Computed values

MAX-phase V2GaC by r2SCAN meta-GGA → B0 189 GPa
Ni6 Pt1 Zn2 (C2/m, No. 12) by BEEF-vdW (remark: doubtful: it includes the strain energy of another functional's geometry) → formation energy per atom -0.12 eV per atom
Ba1 Ca1 Mg17 (R3m, No. 160) by r2SCAN meta-GGA → plasma frequency ωp 3.6 eV, rms electron speed at EF 0.50 ×10⁶ m/s, ħω_ln 17 meV, α²F(ω)/ω-weighted RMS phonon energy 20 meV, Eliashberg function moment 2∫ω α²F(ω) dω 130 meV², median phonon energy weighted by α²F(ω)/ω 19 meV
PtIn6Ge2O9 (Fm-3m), holes by r2SCAN + SOC → peak τ-scaled power factor σS²/τ at 300 K 15 ×10¹⁰ W/(m K² s), peak τ-scaled power factor σS²/τ at 600 K 17 ×10¹⁰ W/(m K² s), peak τ-scaled power factor σS²/τ at 900 K 18 ×10¹⁰ W/(m K² s)
Ba1 Mn3 Se4 (Cmc2_1, No. 36) by r2SCAN meta-GGA → theoretical density 4.60 g cm⁻³, formation energy with respect to competing phases 41 meV per atom, atomisation energy per atom 4.00 eV per atom
Ba1 Ga2 S6 Si1 (P1, No. 1) by r2SCAN meta-GGA (remark: signs depend on the cell's orientation) → e21 component of the piezoelectric stress tensor 0.07 C/m², e22 component of the piezoelectric stress tensor -0.24 C/m², e23 component of the piezoelectric stress tensor -0.15 C/m², e24 component of the piezoelectric stress tensor -0.11 C/m², e25 component of the piezoelectric stress tensor -0.12 C/m², e26 component of the piezoelectric stress tensor -0.03 C/m²
Rb2CuCr4O14·2H2O (P-1, No. 2) by r2SCAN+U → average Bader volume of Rb 26.6 Å³, average Bader volume of Cu 9.0 Å³, average Bader volume of Cr 7.3 Å³, average Bader volume of O 17.5 Å³, average Bader volume of H 1.7 Å³
F4 K2 Pd1 (C2/m, No. 12) by r2SCAN shifted to the HSE06 gap → n(589 nm) at 39° from c 1.48, refractive index at 589 nm for light polarized at 40° to a 1.57, refractive index at 589 nm for light polarized along b 1.57
Cu2MgSiS4(010) on Bi2O2Se(101) by r2SCAN+rVV10 → work of separation W_sep 0.412 J/m^2, minimum atom–atom distance between film and substrate 2.10 angstrom, dipole potential step across the interface 0.673 eV
delta-TaNi3 (001) surface, outermost layer 2 Ni, subsurface Ni by r2SCAN meta-GGA → work function 4.86 eV
O12 Pa3 Rb4 U1 (Im-3m, No. 229) by r2SCAN meta-GGA → opposite-spin valence band edge below the VBM 1.59 eV, spin splitting between the conduction band edges 0.01 eV
Sr(SCN)2 (C2/c) by r2SCAN+rVV10 → theoretical density 2.60 g cm⁻³, formation energy with respect to competing phases 143 meV per atom, atomisation energy per atom 5.31 eV per atom
Al1 Pt1 Zr1 (Pnma, No. 62) by r2SCAN meta-GGA → average Bader volume of Zr 14.1 Å³, average Bader volume of Pt 31.8 Å³, average Bader volume of Al 7.2 Å³
β-Ga2O3(100) covered by TaNi3 by r2SCAN with HSE06 band edges (remark: this method failed its lab check) → n-type barrier height 0.41 eV, p-type barrier height 3.77 eV
Li2 O6 P1 V1 (Pna2_1, No. 33), at 300 K by r2SCAN meta-GGA → wavenumber below which modes carry 50% of the heat in a polycrystal with 100 nm grains 75 1/cm, wavenumber below which modes carry 90% of the heat in a polycrystal with 100 nm grains 180 1/cm
P-3m1 TiTe2(0001) on P-3m1 CaMg2N2(0001) by r2SCAN+rVV10 → minimum atom–atom distance between film and substrate 2.95 angstrom, dipole potential step across the interface 1.59 eV
Au2 Pt1 Sb6 (P-31m, No. 162) by r2SCAN+rVV10 → worst-axis ρ0λ 21.6 ×10⁻¹⁶ Ω m²
Ca2 Cl2 F1 H1 (P-4m2, No. 115) by HSE06 hybrid DFT → calculated band gap Eg 5.62 eV
HfCoNiAl (F-43m) by r2SCAN meta-GGA → minimum Hf–Co interatomic distance 2.62 angstrom, minimum Ni–Al interatomic distance 2.62 angstrom
ordered ZnAlSi0.5Ge0.5O4F (C2, No. 5) by HSE06+BSE → refractive index at λ = 589 nm from the Bethe–Salpeter equation 1.838
BaEuH2I2 (P4mm) by r2SCAN+rVV10 → average net Bader charge per Ba atom 1.43 e, average net Bader charge per Eu atom 1.47 e, average net Bader charge per H atom -0.71 e, average net Bader charge per I atom -0.75 e
Ca1 Cu2 F11 (I4/mcm, No. 140) by r2SCAN + SOC → anisotropy constant K -0.066 MJ/m³, anisotropy energy E_ani -0.039 meV per magnetic atom
keatite SiO2, electron transport by r2SCAN + SOC → S at carrier concentration 1e+18 cm⁻³ and T = 900 K -554 μV K⁻¹, S at carrier concentration 1e+19 cm⁻³ and T = 900 K -357 μV K⁻¹, S at carrier concentration 1e+20 cm⁻³ and T = 900 K -173 μV K⁻¹
Ta2GeC (R3m) by r2SCAN meta-GGA (remark: metallic, and in good metals electrons carry most of the heat) → B/G 1.98, longitudinal elastic wave velocity (vl) 5.39 km/s, transverse elastic wave velocity vt 2.96 km/s, average speed of sound 3.30 km/s, Debye temperature θD 407 K, minimum lattice thermal conductivity κ_min 1.1 W/mK
Au1 Ga1 Ni2 (Cmmm, No. 65) by HSE06 hybrid DFT → formation energy per atom -0.15 eV per atom
P5 Y1 (P2_1/m, No. 11), -1.6% uniaxial strain along [010] by DFT (PBEsol) → min. optical phonon freq. at Γ (imag. as negative) 105.4 1/cm
Cl6 Cs1 Tl1 W1 (P312, No. 149) by r2SCAN+U+rVV10 → principal EFG component Vzz at the Cs site 0.34 ×10²¹ V/m², quadrupole asymmetry parameter for cesium 0.00, absolute value of the nuclear quadrupole coupling constant of cesium 0.028 MHz, highest Cs NQR frequency 0.006 MHz, principal EFG component Vzz at the Tl site 8.56 ×10²¹ V/m², quadrupole asymmetry parameter for thallium 0.00
Ca2 Te3 Zn1 (Immm, No. 71) by r2SCAN meta-GGA → calculated minimum vertical band gap 1.232 eV
S4 Sb1 Sr1 (P-1, No. 2), +3% biaxial strain in the (001) plane, other dimensions held by DFT (PBEsol) (remark: doubtful) → hole effective mass mh* harmonically averaged over directions 1.208 mₑ
Fe3 Li2 Na3 O15 Ti2 Zr2 (P321, No. 150) by r2SCAN, by a search for non-collinear orders → M_tot (noncollinear) 0.00 μB per formula unit
Ag1 Ga1 P2 Se6 (P-31c, No. 163) by r2SCAN+rVV10 → ab-plane hole mass 1.3 mₑ, hole eff. mass (c direction) 2.9 mₑ
MgCu4Sn-type MgLaNi4, -1.5% biaxial strain in the (001) plane by DFT (PBEsol) → density of states N(E) averaged over approximately EF ± 0.2 eV 0.968 states/eV per atom, strain energy 3.463 meV per atom, average in-plane normal stress (+ tensile, − compressive) -2.511 GPa